First-principles data

crystal; symmetry; system; theory; result
SnSrS3; Pnma; -; r2SCAN's bands fitted to HSE06's (with spin-orbit coupling); energy gap E_g of the band structure used, at the HSE06+SOC level 1.62 eV
Sn4CaSr3O12; Pm; hole-type charge carriers; r2SCAN + spin-orbit coupling; "(S²σ/τ)_max at T = 300 K 15 ×10¹⁰ W/(m K² s); (S²σ/τ)_max at T = 600 K 25 ×10¹⁰ W/(m K² s); (S²σ/τ)_max at T = 900 K 27 ×10¹⁰ W/(m K² s)"
NaNi3C4O12; R32; -; r2SCAN+U; site-projected magnetic moment of Ni 1.65 Bohr magnetons
AgMg2InS4; Cm; -; r²SCAN; "B/G 3.21; longitudinal elastic wave velocity (v_l) 4.72 km/s; v_t 2.21 km/s; mean sound velocity v_m 2.49 km/s; characteristic Debye temperature Θ 259 K; κ_min 0.62 W m-1 K-1"
HgSnS2; P3m1; pressurized to 2 GPa; SCAN; m_e* 0.37 m0
Pt2AgAu; R3m; -; r²SCAN; "elastic stiffness constant C11 307 GPa; elastic stiffness constant C12 152 GPa; elastic stiffness constant C13 140 GPa; elastic stiffness constant C33 263 GPa; elastic stiffness constant C44 32.4 GPa; elastic stiffness constant C14 13.2 GPa"
FeNiRh4; Pmmm; -; r²SCAN; "volume magnetization μ_0M 0.055 T; spin polarization at the Fermi level 2 %"
RuO2; Pa-3; -; r²SCAN; "interband part of Im ε(ω) at a photon energy of 0.5 eV 57; interband part of Im ε(ω) at a photon energy of 0.75 eV 47; interband part of Im ε(ω) at a photon energy of 1 eV 32; interband part of Im ε(ω) at a photon energy of 1.25 eV 24; interband part of Im ε(ω) at a photon energy of 1.5 eV 19; interband part of Im ε(ω) at a photon energy of 2 eV 7.5"
Zr3Ru3SiP2; P-62m; -; r²SCAN; "abs(C_Q) for Ru 43.1 MHz; highest Ru NQR frequency 12.5 MHz; EFG tensor eigenvalue V_zz for Si -2.64 ×10²¹ V/m²; quadrupole asymmetry parameter for silicon 0.00; EFG tensor eigenvalue V_zz for P -2.09 ×10²¹ V/m²; quadrupole asymmetry parameter for phosphorus 0.00"
MnCoGa2; P4/mmm; -; r²SCAN; bulk modulus B 129 GPa
La6AuZn5; Immm; -; r²SCAN; "hyperbolic window width 0.00 eV; average interband dielectric loss factor ε″ over the 800–2500 nm band 33"
CrIn3O6; R-3; -; r2SCAN+U; magnetization M 0.00 μB per atom